Calculated properties

Calculations on SrCu4BiP2 (P4/mmm) with r2SCAN meta-GGA yield a ΔE_hull of 83 meV/atom, an energy of cohesion of 3.64 eV per atom, a total density of states (TDOS) at E_F of 0.30 per eV per atom, an unrenormalized Sommerfeld coefficient γ_0 of 5.68 mJ/(mol K²), a theoretical density of 6.89 g/cc and a SOC-corrected formation energy of -0.326 eV per atom.
Calculations on Ti2Pt2InAl (P-6m2) with r2SCAN meta-GGA yield a ΔE_hull of 78 meV/atom, an energy of cohesion of 5.25 eV per atom, a total density of states (TDOS) at E_F of 0.54 per eV per atom, an unrenormalized Sommerfeld coefficient γ_0 of 7.68 mJ/(mol K²), a theoretical density of 10.57 g/cc and a SOC-corrected formation energy of -0.782 eV per atom.